Calculations on Zr3SnO8 (P-4m2, #115) with a calculation of effective masses (r2SCAN on HSE06's structure, without spin-orbit coupling) yield an energy separation between the highest and second-highest valence bands at the VBM k-point of 0.24 eV.